Computed values

HSE06 hybrid DFT predicts that post-perovskite CaPtO₃ has a calculated direct gap Eg^dir of 3.26 eV, a mass density of 8.29 g/cm3 and a formation energy with respect to competing phases of 12 meV/atom. r2SCAN meta-GGA gives TaP (space group #187) a mass density of 11.15 g/cm3, a formation energy with respect to competing phases of 5 meV/atom, a crystal binding energy relative to isolated atoms of 6.69 eV atom⁻¹ and a DOS at EF of 0.14 per eV per atom. Experimentally, TaP (I41md) has a density of 11.143 g/cm³ (X-ray). r2SCAN meta-GGA predicts that WSeBr₄ (space group #9) has a mass density of 4.80 g/cm3, a formation energy with respect to competing phases of 8 meV/atom and a crystal binding energy relative to isolated atoms of 3.18 eV atom⁻¹. r2SCAN meta-GGA gives PbGeBrF₃ (space group #156) a net magnetization of 0.0 μB/atom. r2SCAN meta-GGA gives Ni5ZnAl2 (space group Pmm2) a mass density of 7.57 g/cm3, a formation energy with respect to competing phases of 41 meV/atom, a crystal binding energy relative to isolated atoms of 4.40 eV atom⁻¹ and a DOS at EF of 0.53 per eV per atom. revPBE+D3 gives a sheet of Ga8Se5S3 (space group Cm) (1 layer) (remark: doubtful) a surface EA of 3.4 eV. r2SCAN meta-GGA gives Mo₂RuH₂ (space group #156) a mass density of 10.11 g/cm3, a formation energy with respect to competing phases of 15 meV/atom, a crystal binding energy relative to isolated atoms of 4.44 eV atom⁻¹ and a DOS at EF of 0.45 per eV per atom. HSE06 hybrid DFT gives CsAg₃Te₂ (space group #12) a calculated direct gap Eg^dir of 1.08 eV. r2SCAN meta-GGA gives Tl2BaSe2 (space group P-3m1) a mass density of 6.52 g/cm3, a formation energy with respect to competing phases of 12 meV/atom and a crystal binding energy relative to isolated atoms of 3.47 eV atom⁻¹. r2SCAN meta-GGA gives orthorhombic ZnAs a mass density of 6.00 g/cm3, a formation energy with respect to competing phases of 23 meV/atom and a crystal binding energy relative to isolated atoms of 2.37 eV atom⁻¹. HSE06 hybrid DFT gives NiCl₂ (space group #166) a largest atom-resolved magnetic moment of 1.68 μB and a magnetisation μ0M of 0.00 T. In the lab, NiCl2 (R-3m) shows an ordered moment of 2.11 μB (CdCl2 type, for Ni). PET-OMAD-S (machine-learned potential) gives Hf₃MoN₄ (space group #187) a lowest ω_opt(Γ) (< 0 if imaginary) of 84.77 cm-1.